Simulation summary

Fe$_5$Ni$_3$ (Fmmm, no. 69) by r²SCAN + SOC -> MAE per unit volume 0.74 MJ/m³, E$_{MCA}$ 0.053 meV per magnetic atom, magnetocrystalline anisotropy field μ₀H_A 0.90 T, magnetic hardness parameter 0.47, theoretical maximum energy product 833 kJ/m³, μ₀M_spin 2.06 T [lab value: Fe0.625Ni0.375 (alloy): saturation moment per atom 1.914 μB (2 K, mean moment, mainly fcc)]
Co$_2$PdRhSe$_6$ (R3, no. 146) by r²SCAN + SOC -> MAE per unit volume 0.45 MJ/m³, E$_{MCA}$ 0.25 meV per magnetic atom, μ₀M_spin 0.07 T
CsYVCl$_6$ (P312, no. 149) by r²SCAN + SOC -> MAE per unit volume -0.0036 MJ/m³, E$_{MCA}$ -0.0067 meV per magnetic atom, μ₀M_spin 0.12 T
Pb$_4$Fe$_3$O$_8$Br (P4/mmm, no. 123) by r²SCAN + SOC -> MAE per unit volume -0.98 MJ/m³, E$_{MCA}$ -0.49 meV per magnetic atom
LaMn2GeP (I4mm) by r²SCAN + SOC -> MAE per unit volume 0.98 MJ/m³, E$_{MCA}$ 0.29 meV per magnetic atom
YBiIrO$_6$ (P-31c, no. 163) by r²SCAN + SOC -> MAE per unit volume 7.82 MJ/m³, E$_{MCA}$ 6.1 meV per magnetic atom
TiFe$_2$Co$_5$ (I4/mmm, no. 139) by r²SCAN + SOC -> MAE per unit volume -0.68 MJ/m³, E$_{MCA}$ -0.057 meV per magnetic atom, μ₀M_spin 1.68 T
LiScVCl$_6$ (P-31c, no. 163) by r²SCAN + SOC -> MAE per unit volume 0.011 MJ/m³, E$_{MCA}$ 0.014 meV per magnetic atom, μ₀M_spin 0.18 T
MgMnGe (P4/nmm) by r²SCAN + SOC -> MAE per unit volume 0.53 MJ/m³, E$_{MCA}$ 0.17 meV per magnetic atom
TaFeIrZn (F-43m) by r²SCAN + SOC -> MAE per unit volume -8.37 MJ/m³, E$_{MCA}$ -3.0 meV per magnetic atom
CsRbMnBr4 (P21/m) by r²SCAN + SOC -> MAE per unit volume 0.011 MJ/m³, E$_{MCA}$ 0.017 meV per magnetic atom
CrFeCo$_6$ (P-6m2, no. 187) by r²SCAN + SOC -> MAE per unit volume 0.33 MJ/m³, E$_{MCA}$ 0.023 meV per magnetic atom, magnetocrystalline anisotropy field μ₀H_A 0.70 T, magnetic hardness parameter 0.54, theoretical maximum energy product 280 kJ/m³, μ₀M_spin 1.19 T
RbVBr$_3$ (P6$_3$cm, no. 185) by r²SCAN + SOC -> MAE per unit volume -0.095 MJ/m³, E$_{MCA}$ -0.088 meV per magnetic atom
tusionite (MnSn(BO$_3$)$_2$) by r²SCAN + SOC -> MAE per unit volume 0.027 MJ/m³, E$_{MCA}$ 0.017 meV per magnetic atom
HfMnAl$_2$ (Cmcm, no. 63) by r²SCAN + SOC -> MAE per unit volume 2.27 MJ/m³, E$_{MCA}$ 0.94 meV per magnetic atom, magnetocrystalline anisotropy field μ₀H_A 12 T, magnetic hardness parameter 3.42, theoretical maximum energy product 48 kJ/m³, μ₀M_spin 0.49 T
Fe$_{15}$GaAl$_4$ (P4/mmm, no. 123) by r²SCAN + SOC -> MAE per unit volume 0.32 MJ/m³, E$_{MCA}$ 0.032 meV per magnetic atom, magnetocrystalline anisotropy field μ₀H_A 0.46 T, magnetic hardness parameter 0.36, theoretical maximum energy product 469 kJ/m³, μ₀M_spin 1.74 T
MnGaTaO$_6$ (P4$_2$nm, no. 102) by r²SCAN + SOC -> MAE per unit volume -0.16 MJ/m³, E$_{MCA}$ -0.091 meV per magnetic atom
SrCoNiGe$_2$ (I-4m2, no. 119) by r²SCAN + SOC -> MAE per unit volume 0.076 MJ/m³, E$_{MCA}$ 0.042 meV per magnetic atom
Na$_3$LiMn$_2$O$_6$ (C2/m, no. 12) by r²SCAN + SOC -> MAE per unit volume 0.049 MJ/m³, E$_{MCA}$ 0.018 meV per magnetic atom, μ₀M_spin 0.60 T
Ti$_4$Nb$_3$Sn (P4/mmm, no. 123) by r²SCAN + SOC -> MAE per unit volume -0.26 MJ/m³, E$_{MCA}$ -0.057 meV per magnetic atom
Ca$_2$MnPt$_3$Ge$_4$ (P-4m2, no. 115) by r²SCAN + SOC -> MAE per unit volume 0.63 MJ/m³, E$_{MCA}$ 0.73 meV per magnetic atom, μ₀M_spin 0.21 T
Sr3Ir2O9 (R-3c) by r²SCAN + SOC -> MAE per unit volume 19.0 MJ/m³
strontium iron ruthenium germanide (SrFeRuGe2) (I-4m2, #119) by r²SCAN + SOC -> MAE per unit volume 0.48 MJ/m³, E$_{MCA}$ 0.28 meV per magnetic atom, magnetocrystalline anisotropy field μ₀H_A 4.1 T, magnetic hardness parameter 2.61, theoretical maximum energy product 18 kJ/m³, μ₀M_spin 0.30 T
CaCoZnP (P4/nmm, no. 129) by r²SCAN + SOC -> MAE per unit volume -0.20 MJ/m³, E$_{MCA}$ -0.091 meV per magnetic atom, μ₀M_spin 0.07 T
CsScVBr$_6$ (P312, no. 149) by r²SCAN + SOC -> MAE per unit volume 0.0074 MJ/m³, E$_{MCA}$ 0.015 meV per magnetic atom, μ₀M_spin 0.11 T
Co$_2$SnAs (P2$_1$/c, no. 14) by r²SCAN + SOC -> MAE per unit volume 0.099 MJ/m³, E$_{MCA}$ 0.036 meV per magnetic atom